At the r2SCAN+DMFT at 600 K with J = 0 eV and a fixed double counting level, Co8NbHf3 (space group R3m) (j: 0.0, double counting: fixed, bands: r2scan, kelvin: 600) shows a proportion of states on the magnetic ions at the poorer edge of the DMFT band gap, defined as 0 if the gap is absent or set by a broad band of 0.00 %.

At the PBEsol+DMFT at 600 K level, NdMn7O12 (space group Im-3) (remark: 4f levels left out; 4f moments left out) shows a proportion of states on the magnetic ions at the poorer edge of the DMFT band gap, defined as 0 if the gap is absent or set by a broad band of 0.00 % and an average long-lived magnetic moment of the Mn atoms from DMFT of 3.88 μB.